| Compound | Symmetry | Case | Method | Remark | Result |
|---|---|---|---|---|---|
| Li₂TlAsBr₆ | R3̄ | - | r2SCAN + spin-orbit coupling | - | valence spin splitting 0.00 meV; valence spin splitting coefficient α 0.00 eV Å; conduction spin splitting 0.00 meV; conduction spin splitting coefficient α 0.00 eV Å |
| Li2CdGeSe4 | Pmn21 | - | r2SCAN+rVV10 | - | shear modulus 14 GPa; Young's modulus 38 GPa |
| CsZnNpSe3 | Cmcm | - | r2SCAN+rVV10 | - | effective density of valence states at 300 K 8.4e+19 per cm³; distance to the next valence band of its spin 0.00 eV; distance to the valence top of the other spin 1.78 eV |
| Sr₂AuSb | Fm3̄m | p-type carriers | r2SCAN + spin-orbit coupling | The undoped crystal's own electrons and holes change the coefficient by 10 μV/K or more up to 10¹⁸ per cm³ at 600 K and up to 10¹⁹ at 900 K, and the second set's often at heavier doping and lower temperature too. Those values hang on the gap, and on giving electrons and holes the same relaxation time. r2SCAN usually makes a gap too narrow. HSE06 gives these bands a gap of 0.70 eV | Seebeck coefficient at 900 K (doping 1e+18 per cm³) 155 μV/K; Seebeck coefficient at 900 K (doping 1e+19 per cm³) 408 μV/K; Seebeck coefficient at 900 K (doping 1e+20 per cm³) 268 μV/K; Seebeck coefficient at 900 K (doping 1e+21 per cm³) 116 μV/K |
| ZrVO4 | P2/c | neutral V vacancy, 24-atom cell, from the pure elements | r²SCAN | - | formation energy 9.32 eV |
| Ti2Ir3CuSi4 | P-4m2 | - | HSEsol | - | density of states within about 0.2 eV of the Fermi level 0.426 states/eV per atom |
| cubic In₂O₃ | - | Ga(In)-Ga(In) pair | HSE | - | binding energy (positive if they attract) (Ga_In(0) + Ga_In(+1) → Ga_In–Ga_In(+1)) 0.20 eV; binding energy (positive if they attract) (Ga_In(0) + Ga_In(0) → Ga_In–Ga_In(0)) -0.13 eV |
| SrRhNiGa2 | I-4m2 | (100) surface, 8.2 Å film | PET-OMat-S (machine-learned potential) | - | surface energy 1.00 J/m² |